Computed values

With r2SCAN+rVV10, we obtain for ThSe3 [P21/m] a unit cell volume of 232.5 Å³, a number of formula units Z of 2 and a volume per atom of 29.06 Å³.

With r2SCANh, we obtain for SrBe₄O₅ [C2/c] a unit cell volume of 1140 Å³, a number of formula units Z of 12 and a volume per atom of 9.500 Å³.

Calculations on Sc₂PCl₃ [P4/mmm] with PET-MAD-S 1.6 (machine-learned potential) yield a conventional cell volume of 137.1 Å³ and a number of atoms in the cell of 6.

Calculations on Fe₇Ni [Cmmm] with PBEsol yield a conventional cell volume of 173.4 Å³ and a number of atoms in the cell of 16.